formula & space group & theory & remark & maximum spin polarization of the current over all directions [%] & largest altermagnetic band splitting [eV] & average altermagnetic spin splitting [eV] \\
\hline
AlV2O4 & I41/amd & r2SCAN+U & - & 76 & 0.96 & 0.095 \\
GaV2O4 & Cm & r2SCAN+U & not an altermagnet & 0.00 & 0.00 & 0.000 \\